Simulation summary

Q: What does rVV10 give for NbW₃S₄Se₄ (space group Imm2, No. 44) (+3% [001] uniaxial strain, lateral dimensions fixed)?
A: The DOS within ~0.4 eV of EF is 0.333 states/eV per atom, the strain-induced change in total energy is 10.01 meV/atom and the uniaxial normal stress (compression negative) is 5.000 GPa.

Task: estimate the OFR2 result for ZrNi₄Ga (space group F-43m, No. 216).
Answer: DOS within ~0.4 eV of EF 0.826 states/eV per atom